First-principles data

compound	symmetry	theory	result
CoTi2O2(PO4)2	P21/c	r²SCAN+U	electron mass (along b) 4.5 m_e; electron mass (at 29° from the normal to the bc plane) 7.0 m_e; electron mass (at 29° from c) 21 m_e
Ca2MnWO6	P21/c	r²SCAN+U	electron mass (along b) 1.6 m_e; electron mass (along c) 5.0 m_e; electron mass (normal to the bc plane) 10 m_e
InGaF4	C2/m	r2SCAN	electron mass (along b) 0.26 m_e; electron mass (at 7° from a) 0.96 m_e; electron mass (at 7° from the normal to the ab plane) 2.1 m_e
Cl4NRe	I4	r²SCAN+rVV10	electron mass (in the ab plane) 1.5 m_e; electron mass (along c) 6.7 m_e
Cl6CsRb2Sb	R3	r²SCAN+rVV10	electron mass (in the ab plane) 6.8 m_e; electron mass (along c) 6.9 m_e
Ga2P3O9F3	P63/m	r2SCAN	electron mass (in the ab plane) 0.59 m_e; electron mass (along c) 0.51 m_e
brownmillerite GaO5ScSr2	-	r2SCAN	electron mass (along a) 0.40 m_e; electron mass (along c) 0.52 m_e; electron mass (along b) 0.57 m_e
Ac2FNTe	I-4m2	r²SCAN+rVV10	electron mass (in the ab plane) 0.35 m_e; electron mass (along c) 1.9 m_e
Ca2K2O6W	C2/m	r2SCAN	electron mass (at 8° from [101]) 1.6 m_e; electron mass (along b) 1.9 m_e; electron mass (at 2° from [10−1]) 3.1 m_e
BaCr2O8Pa	P-1	r²SCAN+U	electron mass (at 20° from the normal to the ab plane) 15 m_e
C8H7NO4S	P-1	r²SCAN+rVV10	electron mass (at 18° from the normal to the ac plane) 2.6 m_e; electron mass (at 18° from c) 12 m_e; electron mass (at 13° from a) 14 m_e
FrH3K2	P-3m1	r²SCAN+rVV10	electron mass (in the ab plane) 0.41 m_e; electron mass (along c) 1.2 m_e
K2Si4O9	P-1	r2SCAN	electron mass (at 25° from [1−11]) 0.54 m_e; electron mass (across that direction) 0.55 m_e
CuO9P3	P212121	r2SCAN	electron mass (along c) 5.7 m_e; electron mass (along a) 44 m_e; electron mass (along b) 48 m_e